First-principles data

1. Tl3Mn2Cl7 (space group I4/mmm, tetragonal): r2SCAN + spin-orbit coupling magnetic anisotropy constant 0.028 MJ/m³, magnetic anisotropy energy 0.028 meV per magnetic atom
2. Mo3MnB3 (space group Cmcm, orthorhombic): r2SCAN + spin-orbit coupling magnetic anisotropy constant 0.72 MJ/m³, magnetic anisotropy energy 0.33 meV per magnetic atom, magnetic anisotropy field 5.7 T, magnetic hardness parameter 3.01, bound on the energy product 20 kJ/m³, spin magnetisation 0.32 T
3. KLiAgF6 (space group C2, monoclinic): r2SCAN + spin-orbit coupling magnetic anisotropy constant 0.22 MJ/m³, magnetic anisotropy energy 0.19 meV per magnetic atom, spin magnetisation 0.08 T
4. MnGeAsO (space group P4/nmm, tetragonal): r2SCAN + spin-orbit coupling magnetic anisotropy constant 1.37 MJ/m³, magnetic anisotropy energy 0.57 meV per magnetic atom
5. TiFeCuAl (space group F-43m): r2SCAN + spin-orbit coupling magnetic anisotropy constant -0.13 MJ/m³
6. VCr14Fe (space group Cmmm, orthorhombic): r2SCAN + spin-orbit coupling magnetic anisotropy constant 0.037 MJ/m³, magnetic anisotropy energy 0.0030 meV per magnetic atom, spin magnetisation 0.06 T
7. ScNi3 (space group R-3m, rhombohedral): r2SCAN + spin-orbit coupling magnetic anisotropy constant -0.22 MJ/m³, magnetic anisotropy energy -0.023 meV per magnetic atom, spin magnetisation 0.15 T
8. CrCoNi2 (space group I-4m2, tetragonal): r2SCAN + spin-orbit coupling magnetic anisotropy constant 0.22 MJ/m³, magnetic anisotropy energy 0.030 meV per magnetic atom, spin magnetisation 0.16 T
9. ScHf2Co3 (space group P4/mmm, tetragonal): r2SCAN + spin-orbit coupling magnetic anisotropy constant 1.18 MJ/m³, magnetic anisotropy energy 0.23 meV per magnetic atom, magnetic anisotropy field 11 T, magnetic hardness parameter 4.62, bound on the energy product 14 kJ/m³, spin magnetisation 0.26 T
10. V5Ir4Pt (space group P4/mmm): r2SCAN + spin-orbit coupling magnetic anisotropy constant 0.58 MJ/m³, magnetic anisotropy energy 0.25 meV per magnetic atom
11. Mn (space group Im-3m): r2SCAN + spin-orbit coupling magnetic anisotropy constant 0.030 MJ/m³, magnetic anisotropy energy 0.0028 meV per magnetic atom
12. YFe4Ge2 (space group P42/mnm): r2SCAN + spin-orbit coupling magnetic anisotropy constant -0.90 MJ/m³, magnetic anisotropy energy -0.15 meV per magnetic atom, spin magnetisation 1.08 T
13. FePd5Au6 (space group Immm, orthorhombic): r2SCAN + spin-orbit coupling magnetic anisotropy constant 0.29 MJ/m³, magnetic anisotropy energy 0.35 meV per magnetic atom, magnetic anisotropy field 3.0 T, magnetic hardness parameter 2.44, bound on the energy product 12 kJ/m³, spin magnetisation 0.25 T
14. WCr3Ir4 (space group I4/mmm, tetragonal): r2SCAN + spin-orbit coupling magnetic anisotropy constant -9.02 MJ/m³, magnetic anisotropy energy -2.1 meV per magnetic atom
15. Fr3PtO4 (space group I4/mmm, tetragonal): r2SCAN + spin-orbit coupling magnetic anisotropy constant 13.3 MJ/m³, magnetic anisotropy energy 16 meV per magnetic atom
16. TiFeRhSi (space group F-43m, cubic): r2SCAN + spin-orbit coupling magnetic anisotropy constant -0.67 MJ/m³, magnetic anisotropy energy -0.21 meV per magnetic atom
17. MnRh4Ga3 (space group R-3m): r2SCAN + spin-orbit coupling magnetic anisotropy constant -0.38 MJ/m³, magnetic anisotropy energy -0.26 meV per magnetic atom, spin magnetisation 0.50 T
18. MnAlO3 (space group P-1): r2SCAN + spin-orbit coupling magnetic anisotropy constant 2.07 MJ/m³, magnetic anisotropy energy 0.61 meV per magnetic atom
19. Zr5Fe3 (space group P4/mmm, tetragonal): r2SCAN + spin-orbit coupling magnetic anisotropy constant 1.31 MJ/m³, magnetic anisotropy energy 0.40 meV per magnetic atom, magnetic anisotropy field 11 T, magnetic hardness parameter 4.17, bound on the energy product 19 kJ/m³, spin magnetisation 0.31 T
20. Cs3RbMn2Cl8 (space group P-3m1, trigonal): r2SCAN + spin-orbit coupling magnetic anisotropy constant -0.051 MJ/m³, magnetic anisotropy energy -0.078 meV per magnetic atom
21. V2CrNi (space group P4/mmm, tetragonal): r2SCAN + spin-orbit coupling magnetic anisotropy constant -0.091 MJ/m³, magnetic anisotropy energy -0.0070 meV per magnetic atom, spin magnetisation 0.38 T
22. MnSeS (space group C2/m, monoclinic): r2SCAN + spin-orbit coupling magnetic anisotropy constant 0.25 MJ/m³, magnetic anisotropy energy 0.097 meV per magnetic atom, magnetic anisotropy field 1.1 T, magnetic hardness parameter 0.98, bound on the energy product 66 kJ/m³, spin magnetisation 0.58 T
23. Fe2CoPt4Cu (space group P4mm, tetragonal): r2SCAN + spin-orbit coupling magnetic anisotropy constant 6.50 MJ/m³, magnetic anisotropy energy 1.5 meV per magnetic atom, magnetic anisotropy field 16 T, magnetic hardness parameter 2.73, bound on the energy product 219 kJ/m³, spin magnetisation 1.05 T
24. Cs3Mn3V4O16 (space group P-1): r2SCAN + spin-orbit coupling magnetic anisotropy constant 0.30 MJ/m³, magnetic anisotropy energy 0.27 meV per magnetic atom, magnetic anisotropy field 2.4 T, magnetic hardness parameter 1.92, bound on the energy product 20 kJ/m³, spin magnetisation 0.32 T
25. CuMnTe4 (space group P2/m, monoclinic): r2SCAN + spin-orbit coupling magnetic anisotropy constant 3.20 MJ/m³, magnetic anisotropy energy 3.1 meV per magnetic atom, magnetic anisotropy field 28 T, magnetic hardness parameter 7.04, bound on the energy product 16 kJ/m³, spin magnetisation 0.29 T
26. MnInAlS4 (space group I-4): r2SCAN + spin-orbit coupling magnetic anisotropy constant 0.018 MJ/m³, magnetic anisotropy energy 0.018 meV per magnetic atom
27. Ti3TaMn2 (space group P4/mmm): r2SCAN + spin-orbit coupling magnetic anisotropy constant -0.64 MJ/m³, magnetic anisotropy energy -0.18 meV per magnetic atom, spin magnetisation 0.11 T
28. Ca4Mn3RuSi4 (space group P-4m2, tetragonal): r2SCAN + spin-orbit coupling magnetic anisotropy constant 0.44 MJ/m³, magnetic anisotropy energy 0.22 meV per magnetic atom, spin magnetisation 0.12 T
29. TiNi9Zn2 (space group P4/mmm, tetragonal): r2SCAN + spin-orbit coupling magnetic anisotropy constant 0.084 MJ/m³, magnetic anisotropy energy 0.0087 meV per magnetic atom, magnetic anisotropy field 0.83 T, magnetic hardness parameter 1.28, bound on the energy product 13 kJ/m³, spin magnetisation 0.25 T
30. Rh2VAl (space group P4/mmm, tetragonal): r2SCAN + spin-orbit coupling magnetic anisotropy constant 0.24 MJ/m³, magnetic anisotropy energy 0.082 meV per magnetic atom
31. RbKFeO3 (space group P-1, triclinic): r2SCAN + spin-orbit coupling magnetic anisotropy constant 0.80 MJ/m³, magnetic anisotropy energy 0.49 meV per magnetic atom
32. Zr2CoNi9 (space group P4/mmm, tetragonal): r2SCAN + spin-orbit coupling magnetic anisotropy constant 0.46 MJ/m³, magnetic anisotropy energy 0.21 meV per magnetic atom, magnetic anisotropy field 3.4 T, magnetic hardness parameter 2.21, bound on the energy product 24 kJ/m³, spin magnetisation 0.35 T